compound & symmetry & theory & result \\
\hline
MgCuAs & Pnma & r²SCAN & volume of the conventional unit cell 390.7 Å³; number of atoms in the cell 24 \\
ZnTaNbSb3 & I212121 & GGA-PBEsol & volume of the conventional unit cell (24 atoms) 472.7 Å³; volume per atom 19.69 Å³ \\
Y5Mg5Fe4Al12Si6 & P4/mmm & r²SCAN & volume of the conventional unit cell (32 atoms) 561.9 Å³ \\
Tb2FeSi2 & C2/m & r2SCAN+rVV10 & volume of the conventional unit cell (20 atoms) 387.0 Å³ \\
Cu4MnTe4 & I-42m & SevenNet-0 (machine-learned potential) & volume of the conventional unit cell (18 atoms) 430.8 Å³; volume per atom 23.94 Å³ \\
ThSi2 & P6/mmm & RPBE & volume of the conventional unit cell (3 atoms) 62.40 Å³; volume per atom 20.80 Å³ \\
Ba2ZnO3 & Immm & r²SCAN & volume of the conventional unit cell (12 atoms) 210.9 Å³ \\
Co3NiCu3In & P-6m2 & PET-OMat-S (machine-learned potential) & volume of the conventional unit cell (8 atoms) 99.64 Å³ \\
In2AsSb & P3m1 & GGA-PBEsol & volume of the conventional unit cell 125.6 Å³; number of formula units Z 1; volume per atom 31.40 Å³ \\
Ni3Sb2PCl & C2 & SevenNet-l3i5 (machine-learned potential) & volume of the conventional unit cell 492.0 Å³; number of atoms in the cell 28 \\
V6SnSi & Pm-3 & GGA-PBEsol & volume of the conventional unit cell 109.6 Å³; number of formula units Z 1; volume per atom 13.70 Å³ \\
HfWSiGeO8 & Imm2 & SevenNet-0 (machine-learned potential) & volume of the conventional unit cell (24 atoms) 254.7 Å³ \\